{"compound": "AgAsO3", "space_group": "#12", "method": "r2SCAN with spin–orbit coupling", "remark": "The undoped crystal's own electrons and holes change the coefficient by 10 μV/K or more up to 10¹⁹ per cm³ at 900 K, and the second set's often at heavier doping and lower temperature too. Those values, of which some even have their sign reversed, hang on the gap, and on giving electrons and holes the same relaxation time. r2SCAN usually makes a gap too narrow. HSE06 gives these bands a gap of 1.97 eV", "intrinsic S at T = 600 K (DOS scattering model) [μV/K]": -695, "intrinsic S at T = 900 K (DOS scattering model) [μV/K]": -463}
{"compound": "Ag3GeF7", "space_group": "#8", "method": "r2SCAN with spin–orbit coupling", "remark": "The undoped crystal's own electrons and holes change the coefficient by 10 μV/K or more up to 10¹⁹ per cm³ at 900 K, and the second set's often at heavier doping and lower temperature too. Those values hang on the gap, and on giving electrons and holes the same relaxation time. r2SCAN usually makes a gap too narrow. HSE06 gives these bands a gap of 2.51 eV; The holes are so heavy that they may hop rather than move in bands, which the calculation assumes", "intrinsic S at T = 900 K (DOS scattering model) [μV/K]": -656}